Calculated properties

We ran DFT (r2SCAN) on AgBS2 (P21) (remark: signs depend on the cell's orientation) and found that its piezoelectric stress coefficient (e14) is -0.09 C/m², its piezoelectric stress coefficient (e16) is -0.25 C/m², its piezoelectric stress coefficient (e21) is -0.33 C/m², its piezoelectric stress coefficient (e22) is -0.11 C/m², its piezoelectric stress coefficient (e23) is -0.26 C/m² and its piezoelectric stress coefficient (e25) is 0.04 C/m².
We ran r²SCAN+rVV10 on 3R-molybdenum disulfide (R3m, rhombohedral) (at 600 K) and found that its median speed (heat carriers along the worst direction) is 1.3 km/s and its median lifetime (heat carriers along the worst direction) is 29 ps.